Calculated properties

| Compound | Space group | Theory | Result |
|---|---|---|---|
| indium gallium aluminum nitride (InGa4AlN6) | P3 | DFT (PBEsol) | unit-cell volume 141.6 Å³; number of atoms in the cell 12 |
| zircon-type DyVO4 | - | r²SCAN0 | unit-cell volume (Z = 4) 313.0 Å³ |
| CoC2N2S2 | C2/m | rev-vdW-DF2 | unit-cell volume 206.3 Å³; number of formula units Z 2; volume per atom 14.74 Å³ |
| KGeTe3 | P-1 | DFT (LDA) | unit-cell volume (Z = 2) 333.2 Å³ |